DFT results

Formula	Symmetry	Functional	DOS(E_F) [per eV per atom]
Sc4AuSiC2	P-6m2	DFT-r2SCAN	0.51
ScRhZn	Cmcm, No. 63	DFT-r2SCAN	0.55
Ti6IrSe2	P-62m, No. 189	DFT-r2SCAN	0.54
Ba6AgAu2	Pnnm, No. 58	DFT-r2SCAN	0.67
BaSrSi2	Pmc2_1, No. 26	DFT-r2SCAN	0.20
TiV2Al3	Cmmm, No. 65	DFT-r2SCAN	0.48
La3Ni2Zn	P2_1/c, No. 14	DFT-r2SCAN	0.74
MgTiCu4Al2	P4/mmm, No. 123	DFT-r2SCAN	0.26
YSiB	P-6m2, No. 187	DFT-r2SCAN	0.16
Y3Ni6Si2	Im-3m	DFT-r2SCAN	0.28
CaMgPtGa	C2/m, No. 12	DFT-r2SCAN	0.48
In3Se2	Fdd2, No. 43	r2SCAN+rVV10	0.15
NiIrSe4	C2/m	r2SCAN+rVV10	0.32
Ag2AlSn	P4/mmm	DFT-r2SCAN	0.31
Ca2Rh5InSi2	P4/mbm	DFT-r2SCAN	0.35
SrNi2Rh	R3m, No. 160	DFT-r2SCAN	0.87
Ba3Cu2P4	C2/m	DFT-r2SCAN	0.38
Y2IrInC	P4/mmm	DFT-r2SCAN	0.45
MgPd6Cu	P4/mmm, No. 123	DFT-r2SCAN	1.05
TiTa2Pd	P4mm, No. 99	DFT-r2SCAN	0.77
ZrMoN2	Pnma, No. 62	DFT-r2SCAN	0.29
FeZn2Al	I4/mmm, No. 139	DFT-r2SCAN	0.26
SrCa3Pt2	Pmc21	DFT-r2SCAN	0.32
CaIn2Ga	I4/mmm, No. 139	DFT-r2SCAN	0.47
Y5PtCu4	P4/mmm	DFT-r2SCAN	0.59
Ba3ScNb2O9	P-3m1, No. 164	DFT-r2SCAN	0.23
Ni2Al	Pnma, No. 62	DFT-r2SCAN	0.62
TiNi14Al	P4/mmm, No. 123	DFT-r2SCAN	1.08
TiV4Ir5	Pmma, No. 51	DFT-r2SCAN	0.52
Ni6PtSb	P-6m2, No. 187	DFT-r2SCAN	1.36
Sc2Te	Immm, No. 71	DFT-r2SCAN	0.56
LaSc2MgCu4	R-3m, No. 166	DFT-r2SCAN	0.65